DFT results

DFT-r2SCAN gives Ag2In2SeSTe2 (P1) a unit-cell volume of 239.5 Å³ and a number of atoms in the cell of 8. PET-OMat-S (machine-learned potential) gives tetragonal PbSi₂N₄ (No. 122) a volume of the conventional unit cell (Z = 4) of 338.0 Å³. PET-OMat-S (machine-learned potential) gives CrAl (Cmcm) a cell volume (8 atoms) of 108.6 Å³ and a volume per atom of 13.58 Å³. DFT-PBEsol predicts that orthorhombic Al₆Mn₃VNb₂ (No. 44) has a unit-cell volume of 323.6 Å³ and a number of atoms in the cell of 24. HSE06+D3(BJ) gives Zr4S5Se3 (Pm) a volume of the unit cell of 268.2 Å³ and a number of atoms in the cell of 12. SevenNet-0 (machine-learned potential) predicts that BaTiRuO6 (P312) has a unit-cell volume of 136.7 Å³ and a number of atoms in the cell of 9. rev-vdW-DF2 predicts that rhombohedral MgAl₂S₄ (magnesium thioaluminate) (No. 166) has a unit cell volume (hexagonal axes, 21 atoms) of 432.7 Å³ and a volume per atom of 20.61 Å³. DFT-r2SCAN predicts that Li2SiS3 (Cmc21) has a unit cell volume of 469.7 Å³ and a number of formula units Z of 4. DFT-r2SCAN gives cubic AlAg₂Li (No. 225) a conventional cell volume of 247.0 Å³ and a number of formula units Z of 4. AM05 gives ScInO2Se (P2/m) a cell volume (Z = 1) of 84.56 Å³. HSE06+D3 gives buetschliite (K₂CaC₂O₆) a unit cell volume (hexagonal axes, 33 atoms) of 442.5 Å³ and a volume per atom of 13.41 Å³. DFT-PBEsol predicts that BaPtAs (P-6m2) has a unit cell volume of 75.69 Å³ and a number of atoms in the cell of 3.